Computed values

r²SCAN run on Ca7Pd4Sn13 in P4/m, 119Sn Mössbauer spectrum finished: mean isomer shift δ with respect to CaSnO₃ or SnO₂ = 2.07 mm/s
r²SCAN run on LaYSn6 in P4/mmm, 119Sn Mössbauer spectrum finished: mean isomer shift δ with respect to CaSnO₃ or SnO₂ = 2.48 mm/s
r²SCAN run on Sr₂Mg₃ZnSn₄ in P4̄m2, No. 115, 119Sn Mössbauer effect finished: mean isomer shift δ with respect to CaSnO₃ or SnO₂ = 2.02 mm/s
r²SCAN run on LaPtCuSn₂ in P4/nmm, No. 129, 119Sn Mössbauer effect finished: mean isomer shift δ with respect to CaSnO₃ or SnO₂ = 1.65 mm/s
r²SCAN run on ZrTiPd₂Sn₂ in Pm, No. 6, 119Sn Mössbauer effect finished: mean isomer shift δ with respect to CaSnO₃ or SnO₂ = 1.56 mm/s
r²SCAN run on PrCuSn₂ in Cmcm, No. 63, 119Sn Mössbauer effect finished: mean isomer shift δ with respect to CaSnO₃ or SnO₂ = 1.87 mm/s
r²SCAN run on Y2Rh4Sn3 in Cmce, 119Sn Mössbauer spectrum finished: mean isomer shift δ with respect to CaSnO₃ or SnO₂ = 1.53 mm/s
r²SCAN run on SrRuIrSn₂ in P4/nmm, No. 129, 119Sn Mössbauer effect finished: mean isomer shift δ with respect to CaSnO₃ or SnO₂ = 1.63 mm/s